{"compound": "AgGaC4N4", "space_group": "P-43m", "method": "PET-OMat-S (machine-learned potential)", "unit-cell volume [Å³]": 237.1, "number of atoms in the cell": 10}
{"compound": "ZrMo5Ge2", "space_group": "P-4m2", "method": "MS-B86bl", "unit cell volume (Z = 1) [Å³]": 125.2}
{"compound": "LaFAt2", "space_group": "R3m", "method": "BEEF-vdW", "unit cell volume (hexagonal axes) [Å³]": 433.6, "number of atoms in the cell": 12, "volume per atom [Å³]": 36.13}
{"compound": "LiAlSiS4", "space_group": "I222", "method": "HSEsol", "volume of the unit cell (Z = 2) [Å³]": 311.4}
{"compound": "Ho2O2(CN2)", "space_group": "P-3m1", "method": "rev-vdW-DF2", "unit cell volume (Z = 1) [Å³]": 95.76, "volume per atom [Å³]": 13.68}
{"compound": "Au2BrI", "space_group": "P42cm", "method": "PET-OMat-S+D3(BJ) (machine-learned potential)", "volume of the unit cell [Å³]": 233.2, "number of formula units Z": 2, "volume per atom [Å³]": 29.15}
{"compound": "Cs2Rb4O", "space_group": "I4/mmm", "method": "r2SCAN meta-GGA", "volume of the unit cell [Å³]": 983.2, "number of atoms in the cell": 14}
{"compound": "lanthanum disilicide (LaSi2)", "space_group": "P63mc", "method": "GGA-PBEsol", "unit cell volume [Å³]": 134.9, "number of formula units Z": 2}